Crystal  Space group  Case  Method  Remark  Surface energy [J/m²]
Bi<sub>3</sub>AsSe<sub>3</sub>  #11  (10-1)-oriented surface, terminated by Se over Se and Bi  r2SCAN+rVV10  -  0.32
CdAl<sub>16</sub>Sn<sub>7</sub>O<sub>32</sub>  #6  (001)-oriented surface  DFT-r2SCAN  -  1.02
TlF<sub>3</sub>  #62  (100)-oriented surface, terminated by F over 2 F, Tl and F  DFT-r2SCAN  -  0.69
CaPr<sub>2</sub>YZn<sub>2</sub>  #11  (100)-oriented surface  DFT-r2SCAN  -  0.90
La<sub>2</sub>Sc<sub>4</sub>Ge<sub>3</sub>O<sub>2</sub>  #139  (101)-oriented surface, thickness t = 12.6 Å  DFT-HSE06  doubtful: it includes the strain energy of another functional's geometry  1.18
Ti<sub>3</sub>Mo<sub>3</sub>Al<sub>2</sub>  #155  (10-10)-oriented surface, thickness t = 8.1 Å  EAM (force field)  -  1.41
CaLa2ZrO6  R-3  (11-20) surface, 6.0 Å film  DFT-r2SCAN  -  0.95
Cu<sub>2</sub>ZnSnTe<sub>2</sub>Se<sub>2</sub>  #5  (12-1)-oriented surface  r2SCAN+rVV10  -  0.53
Mn<sub>2</sub>AlSi  #139  (100)-oriented surface, thickness t = 3.7 Å  r2SCAN+rVV10  -  1.69
Ti2GeSi  P21/m  (11-2) surface  DFT-r2SCAN  -  1.59
WVO<sub>4</sub>  #31  (100)-oriented surface, thickness t = 5.6 Å  r2SCAN+rVV10  doubtful: it includes the strain energy of another functional's geometry  1.50
Nb4Re  R-3m  (12-35) surface  DFT-r2SCAN  -  2.86
Cs<sub>6</sub>K<sub>7</sub>  #194  (10-10)-oriented surface  r2SCAN+rVV10  -  0.12
ordered Ta<sub>0.75</sub>Nb<sub>0.25</sub>C  #65  (201)-oriented surface, terminated by Ta<sub>3</sub>NbC<sub>4</sub> over Ta<sub>3</sub>NbC<sub>4</sub>  DFT-r2SCAN  -  1.67
K2NiF4-type Ca2GeO4  I4/mmm  (112) surface  r2SCAN+rVV10  -  1.45
Cs<sub>2</sub>GeF<sub>2</sub>Cl<sub>4</sub>  #139  (100)-oriented surface, thickness t = 10.5 Å  DFT-PBEsol  -  0.11
InSn  Pmmn  (001) surface, 6.7 Å film  DFT-HSE06  doubtful: it includes the strain energy of another functional's geometry  0.24
IrAu<sub>2</sub>Zn<sub>5</sub>  #139  (100)-oriented surface, thickness t = 4.0 Å  DFT (LDA)  doubtful: it includes the strain energy of another functional's geometry  1.86
ZrAu2Al2  P4/nmm  (100) surface, 8.1 Å film  r2SCAN+SOC  doubtful: it includes the strain energy of another functional's geometry  1.54
Ti<sub>2</sub>CuSb<sub>3</sub>  #115  (110)-oriented surface  DFT-PBEsol  -  1.08
Cu<sub>2</sub>CdGeTe<sub>3</sub>S  #8  (021)-oriented surface  r2SCAN+rVV10  may be polar  0.52
MgSc2Au4In  R-3m  (11-20) surface, 11.7 Å film  DFT-r2SCAN  -  1.09
Li<sub>8</sub>Th<sub>3</sub>ZrTe<sub>12</sub>  #3  (001)-oriented surface  DFT-r2SCAN  -  0.18
TiNbSi  P-62m  (10-10) surface, 11.7 Å film  DFT-HSE06  doubtful: it includes the strain energy of another functional's geometry  2.71
Fe<sub>2</sub>As  #38  (131)-oriented surface  DFT-r2SCAN  -  0.75
NaSrTa<sub>2</sub>O<sub>6</sub>  #65  (001)-oriented surface  DFT-r2SCAN  -  1.26
Cu<sub>2</sub>HgSiTe<sub>2</sub>Se<sub>2</sub>  #5  (100)-oriented surface, terminated by half a layer of Cu over Te  r2SCAN+rVV10  -  0.42
LiBa2Ag16  R3m  (10-11) surface  DFT-r2SCAN  -  0.76
AuSb  #194  (10-11)-oriented surface  r2SCAN+rVV10  -  0.64
ZnSb<sub>2</sub>O<sub>6</sub>  #136  (110)-oriented surface  DFT-r2SCAN  -  1.25
TmMg<sub>3</sub>Au<sub>2</sub>  #189  (11-21)-oriented surface  DFT-r2SCAN  -  1.10
InIr<sub>3</sub>Te<sub>2</sub>S<sub>3</sub>  #19  (103)-oriented surface  r2SCAN+rVV10  -  1.17